According to phonons alone in PBEsol, with the spins held in order, at 300 K, MnPd4Au4 (space group I4/mmm) has an electronic mean free path ℓ (300 K, phonon scattering only) of 48.8 nm and a ρ_ph(300 K) of 2.60 micro-ohm cm.